When CrIr₃ in Pm3̄m, no. 221 is calculated with HSEsol, the unit cell volume (4 atoms) is 53.88 Å³. We ran r²SCAN on SiBCP in R3m, no. 160 and found that its volume of the unit cell (hexagonal axes, Z = 3) is 134.9 Å³. We ran r²SCAN on ZrCuAu₂ in Fm3̄m, no. 225 and found that its volume of the conventional unit cell (Z = 4) is 276.0 Å³ and its volume per atom is 17.25 Å³. When Co₃PdTe₄ in P4̄2m, no. 111 is calculated with r2SCAN+rVV10, the volume of the conventional unit cell (8 atoms) is 180.8 Å³. When SnGePb₄ in P3m1, no. 156 is calculated with vdW-DF3-opt2, the volume of the unit cell is 448.7 Å³, the number of formula units Z is 2 and the volume per atom is 37.39 Å³. We ran r2SCAN+D3(BJ) on NbV₃O₁₀ in Pm, no. 6 and found that its unit cell volume is 160.8 Å³ and its number of formula units Z is 1. When K₂Na₂PoS in P4/nmm, no. 129 is calculated with PET-MAD-S 1.6+D3(BJ) (machine-learned potential), the unit cell volume (Z = 2) is 360.1 Å³. We ran PET-OMAD-S (machine-learned potential) on Ta in Fm3̄m, no. 225 and found that its cell volume is 72.66 Å³, its number of atoms in the cell is 4 and its volume per atom is 18.16 Å³. When Ba₂LuCrO₆ in Fm3̄m, no. 225 is calculated with r2SCAN+U, the volume of the conventional unit cell is 542.0 Å³ and the number of formula units Z is 4. When CrNbVO₆ in P4₂nm, no. 102 is calculated with r2SCAN+U, the unit cell volume (Z = 2) is 188.8 Å³. When FeIrAl2 in Fm-3m is calculated with GGA-PBEsol, the unit cell volume (16 atoms) is 199.8 Å³. When WSSe in Cm, no. 8 is calculated with GFN1-xTB (tight binding) (remark: doubtful: it relaxed to a cell whose proportions differ from the given one's by over 8%), the conventional cell volume is 319.0 Å³, the number of atoms in the cell is 18 and the volume per atom is 17.72 Å³. We ran GGA-PBEsol on NiCu3 in P4/mmm and found that its unit cell volume (4 atoms) is 44.11 Å³. We ran r2SCAN+U on Tl₃Cr₄O₁₂ in R3, no. 146 and found that its unit cell volume (hexagonal axes) is 926.8 Å³ and its number of formula units Z is 3. We ran vdW-DF-cx on KTlAl₂Cl₈ in Cmmm, no. 65 and found that its unit cell volume (24 atoms) is 612.3 Å³. We ran rVV10 on Pd4Se3S5 in P3m1 and found that its unit cell volume is 231.2 Å³ and its number of atoms in the cell is 12.